Computed values

| Compound | Space group | System | Theory | Result |
|---|---|---|---|---|
| PtSnHfSe6 | Cm, #8 | 2D sheet, number of layers: 2 | PBEsol | surface electron affinity χ 4.8 eV |
| CaPdRuGe2 | I-4m2 | - | PET-OMat-S (machine-learned potential) | cell volume per atom 19 Å3/atom |
| C16H13N3O4 | P-1 | - | r2SCAN+rVV10 | energy above the hull (EAH) 327 meV atom⁻¹; cohesive energy 5.10 eV per atom; density ρ 1.56 g cm⁻³ |
| CaNiSi2 | Cmcm | - | r2SCAN | distance between the nearest nickel and silicon atoms 2.29 Å; distance between the nearest calcium and silicon atoms 3.04 Å |
| t-AlF3 | - | native Al interstitial | r2SCAN with HSE06 band edges | E(0/1-) - E_VBM 8.49 eV; E_CBM - E(0/1-) 1.54 eV |
| Au4Sn2Se3STe2 | P1 | - | r2SCAN0 | computed energy band gap 2.3 eV |
| Sc3NS2 | Immm, #71 | - | r2SCAN | cell volume per atom 16 Å3/atom |
| NbHBr6 | P-1, #2 | - | r2SCAN+rVV10 shifted to the HSE06 gap | computed blueshift of the absorption onset from the bandgap 0.16 eV; absorption threshold for vertical transitions at α = 10 μm⁻¹ 2.59 eV; α at 589 nm (direct transitions only) 0.00 per μm; η_max of an ideal 0.5 μm thick solar cell (direct transitions only) 14.9 % |
| GaPd8 | I4/mmm, #139 | - | r2SCAN | ΔH_f -0.2 eV per atom |
| TlAg6O11N | Fmm2, #42 | - | r2SCAN | maximum ρλ over the transport axes 33.9 ×10⁻¹⁶ Ω m² |
| AgTeSeO6 | P-31c, #163 | - | r2SCAN | principal component of the electric field gradient at the silver site -3.45 ×10²¹ V/m²; EFG asymmetry parameter η at the Ag site 0.00; principal component of the electric field gradient at the tellurium site 4.45 ×10²¹ V/m²; EFG asymmetry parameter η at the Te site 0.00; principal component of the electric field gradient at the selenium site 0.89 ×10²¹ V/m²; EFG asymmetry parameter η at the Se site 0.00 |
| NpHCl6 | P-1, #2 | - | r2SCAN+rVV10 | largest spin magnetic moment in an atom-centered sphere 2.14 Bohr magnetons |
| Al2Au8Ca | C2/m, #12 | - | r2SCAN | R(450 nm) 63 %; R(550 nm) 69 %; R(633 nm) 70 %; R(650 nm) 70 % |
| ZnBaSiO4 | P63, #173 | - | r2SCAN | conduction-band effective mass parallel to the ab plane 0.44 m_0; electron effective mass along c 0.50 m_0 |
| parsonsite (Pb2UO10P2) | - | - | r2SCAN shifted to the HSE06 gap | refractive index at 589 nm at 30° to the c axis 1.85; index of refraction at 589 nm along a principal axis tilted 34° from a 1.86; refractive index at 589 nm for light polarized at 16° to b 1.92 |
| Sn2Ca6O | Fm-3m, #225 | - | r2SCAN with spin–orbit coupling | band gap E_g including spin-orbit coupling (r2SCAN) 0.43 eV |